DFT results

| Formula | Space group | Theory | Imaginary part of the interband dielectric function at 3 eV | Imaginary part of the interband dielectric function at 5 eV |
|---|---|---|---|---|
| La₅YAu₆ | #71 | r²SCAN | 4.3 | 8.9 |
| YPd4Al3 | R-3m | r²SCAN | 5.0 | 6.1 |